Calculated properties

Within r2SCAN+rVV10, LaSr2BaSe4 [P2/m, #10] is found to have an Im ε_inter at ħω = 0.5 eV of 0.25, an Im ε_inter at ħω = 0.75 eV of 1.5, an Im ε_inter at ħω = 1 eV of 0.73, an Im ε_inter at ħω = 1.25 eV of 1.2, an Im ε_inter at ħω = 1.5 eV of 1.2 and an Im ε_inter at ħω = 2 eV of 0.47.
GaAgCu [C2/m, #12] was studied in DFT (r2SCAN), where its Im ε_inter at ħω = 3 eV equals 10 and its Im ε_inter at ħω = 5 eV equals 5.1.